DFT results

## Ba2AcPaAs4 (space group P2/m, monoclinic)
r2SCAN+rVV10 shifted to the HSE06 gap results
refractive index at 589 nm in a direction 3° from the a axis: 3.17
n(589 nm) nearly ⊥ ab: 3.29
refractive index n_b at 589 nm: 3.47

## τ-boride Co21Al2B6
r2SCAN results
electronic density of states at the Fermi level N(E_F): 0.84 per eV per atom

## Nb7Mn6 (space group R-3m)
r2SCAN results
K_0: 134 GPa

## C22H20N6O10Zn (space group P-1)
r2SCAN+rVV10 results
n-type DOS effective mass: 2.5 m_0
CB effective density of states at room temperature: 9.7e+19 cm⁻³
gap to the next-higher conduction band: 0.74 eV
effective hole mass: 2.6 m_0
hole DOS mass m_dh: 3.7 m_0
valence band effective density of states N_v at room temperature: 1.8e+20 cm⁻³

## YBi2O4Cl (space group P4/mmm, tetragonal), at a temperature of 600 K
r2SCAN results
heat-carrier mean free path (median): 12 nm
median group velocity of heat-carrying phonons: 2.3 km s⁻¹
τ_median of heat-conducting phonons: 5.2 ps

## gadolinium orthoaluminate (space group R-3c, rhombohedral), at a temperature of 600 K
r2SCAN results
grain-interior phonon thermal conductivity parallel to a at 100 nm grain size: 2.9 W m-1 K-1
b-axis lattice thermal conductivity of a single 100 nm grain: 2.9 W m-1 K-1
lattice thermal conductivity along the c axis within a single 100 nm grain: 3.8 W m-1 K-1

## Fe13Co2 (space group C2/m)
Meep, on r2SCAN results
dense-line contrast of the mask: 94.3 %
mask-induced best-focus difference between two pitches: 16.1 nm

## Ca2Sn3 (space group P4/mbm)
r2SCAN results
electronic density of states N(E_F) with SO coupling: 0.42 per eV per atom

## Be2ZnHgS4 (space group P-42m, tetragonal), biaxially strained by +1% in the (001) plane
N12-SX results
lowest q = 0 optical phonon frequency ν_opt (minus sign if imaginary): 68.33 cm-1

## Mo2Ag2CoAl3 (space group P4mm)
SCAN results
density of states within about 0.2 eV of the Fermi energy: 0.425 states/eV per atom
DOS spin polarization near E_F: -7.18 %
largest on-site spin moment: 1.940 μB

## Cu4NiAg (space group Amm2, orthorhombic)
PET-OMat-S (machine-learned potential) results
K_0: 141 GPa

## half-Heusler TiIrAs
PBEsol results
E_form: -0.8 eV per atom

## δ′-Ti2N (space group I41/amd), +1% biaxial strain in the (001) plane
HSE06 results
lowest q = 0 optical phonon frequency ν_opt (minus sign if imaginary): 225.4 cm-1

## Y4C7 (space group P21/c)
r2SCAN + SOC results
remark: The undoped crystal's own electrons and holes change the coefficient by 10 μV/K or more up to 10¹⁹ per cm³ at 300 K, up to 10²⁰ at 600 K and up to 10²⁰ at 900 K, and the second set's often at heavier doping and lower temperature too. Those values, of which some even have their sign reversed, hang on the gap, and on giving electrons and holes the same relaxation time. r2SCAN usually makes a gap too narrow. HSE06 gives these bands a gap of 0.33 eV
Seebeck coefficient at zero doping and 300 K with 1/τ(E) ∝ DOS(E): -97 μV/K
Seebeck coefficient at zero doping and 600 K with 1/τ(E) ∝ DOS(E): -77 μV/K
Seebeck coefficient at zero doping and 900 K with 1/τ(E) ∝ DOS(E): -77 μV/K

## Ba3Ga2As4 (space group C2/c, monoclinic)
r2SCAN+rVV10 results
n-type DOS effective mass: 0.97 m_0
CB effective density of states at room temperature: 2.4e+19 cm⁻³
gap to the next-higher conduction band: 0.08 eV
effective hole mass: 0.42 m_0
hole DOS mass m_dh: 0.65 m_0
valence band effective density of states N_v at room temperature: 1.3e+19 cm⁻³

## Sr2YCu2CoO7 (space group Fmmm, orthorhombic)
r2SCAN+U results
Co–O nearest-neighbor distance: 1.82 angstrom
Cu–O nearest-neighbor distance: 1.92 angstrom
Sr–O nearest-neighbor distance: 2.37 angstrom
Y–O nearest-neighbor distance: 2.38 angstrom

## Mn5O8 (space group C2/m)
r2SCAN+U results
calculated a_V (lowest direct gap): 2.45 eV
d ln M/d ln V: 0.32
bulk modulus B: 155 GPa

## Sc3In3TiS8 (space group R-3m, rhombohedral)
r2SCAN results
electronic density of states at the Fermi level N(E_F): 0.024 per eV per atom

## Pd9Ga2Sn (space group P4/mmm, tetragonal)
r2SCAN results
mean Pd Bader volume: 15.8 Å^3
mean Ga Bader volume: 12.0 Å^3
mean Sn Bader volume: 15.3 Å^3

## Zr2ZnN (space group P63/mmc, hexagonal)
HSE06 results
density of states within about 0.2 eV of the Fermi energy: 0.315 states/eV per atom

## MnGeSe4 (space group P2/m, monoclinic), at a temperature of 300 K
r2SCAN+rVV10 results
remark: metallic, and in good metals electrons carry most of the heat; the lattice part leaves out scattering by electrons, so may be too high
lattice thermal conductivity (k_L): 9.4 W m-1 K-1
isotopically pure lattice thermal conductivity: 9.7 W m-1 K-1
lattice thermal conductivity κ_L for 100 nm grains: 6.1 W m-1 K-1
phononic thermal diffusivity: 5.3 mm²/s
volumetric specific heat at constant volume: 1.77 MJ/(m³ K)
heat-capacity-weighted anharmonic linewidth (% of frequency): 1.1

## Ti2CrNiIr2Al2 (space group P-4m2, tetragonal)
r2SCAN results
real part of the dielectric function at 633 nm: 13
ε_2 at 633 nm: 23

## Magnéli phase tetratitanium heptaoxide
HSEsol results
calculated band gap: 1.3 eV
expt.: Ti4O7 (phase not stated): optical gap = 0.25 eV (low-temperature phase, absorption onset near 5 um, optical absorption onset)

## BaSi2O2N2 (space group Pbcn, orthorhombic), V_{N}
r2SCAN with HSE06 band edges results
acceptor ionization energy (0/-): 4.02 eV
(0/-) thermodynamic transition level below the conduction band edge: 0.42 eV

## LaYMgO4 (space group P21/m, monoclinic)
r2SCAN+rVV10 results
theoretical density: 5.42 g/cm^3
E_hull (compound itself excluded from the hull): 47 meV per atom
cohesive energy E_c: 6.67 eV per atom

## CaGa2Sb2 (space group R-3m, rhombohedral)
r2SCAN+rVV10 results
electronic density of states at the Fermi level N(E_F): 0.037 per eV per atom

## C18H36B20Cu2 (space group P-1, triclinic)
r2SCAN+rVV10 results
n-type DOS effective mass: 3.9 m_0
CB effective density of states at room temperature: 1.9e+20 cm⁻³
gap to the next-higher conduction band: 0.16 eV
effective hole mass: 14 m_0
hole DOS mass m_dh: 10 m_0
valence band effective density of states N_v at room temperature: 8e+20 cm⁻³

## NbSn2 on top of Si(110)
r2SCAN with HSE06 band edges results
remark: this method failed its lab check
electron Schottky barrier: 0.56 eV
hole Schottky barrier: 0.56 eV

## AlSiS3 (space group P-31m, trigonal), at the lattice parameters of InSiS3
rVV10 results
lowest q = 0 optical phonon frequency ν_opt (minus sign if imaginary): 116.0 cm-1

## YPt2Si2 (space group P4/nmm, tetragonal)
r2SCAN results
C11: 242 GPa
C12: 95.3 GPa
C13: 150 GPa
C33: 245 GPa
C44: 66.9 GPa
C66: 9.8 GPa

## InP(110) deposited on BaS(100)
r2SCAN+rVV10 results
work of separation W_sep: 0.421 J/m^2
closest atomic contact across the interface: 2.59 angstrom
interface dipole (ID): 1.58 eV

## a-Al2O3, substitutional vanadium impurity at the aluminum site, mean value for the sites sampled
HSE06 results
remark: this method failed its lab check; a learned potential made the glass
(2+/+) thermodynamic transition level above the valence band edge: 0.93 eV
(2+/+) thermodynamic transition level below the conduction band edge: 4.53 eV
(+/0) thermodynamic transition level above the valence band edge: 2.42 eV
donor ionization energy (+/0): 3.04 eV
acceptor ionization energy (0/-): 4.70 eV
(0/-) thermodynamic transition level below the conduction band edge: 0.76 eV